r²SCAN+rVV10 gives Pm-3m NdZn(111) on R-3m Ca2Pt3O8(0001) (remark: this method failed a lab check: work of separation) an ideal work of separation of 3.12 J/m^2.
rSCAN gives In₄LaY (F4̄3m) (remark: doubtful: it includes the strain energy of another functional's geometry) a formation enthalpy of -0.55 eV per atom.